First-principles data

## Ga₂Al₂B₂Sb₃P₃ (C2, #5)
DFT (PBEsol) results
unit cell volume: 494.0 Å³
number of atoms in the cell: 24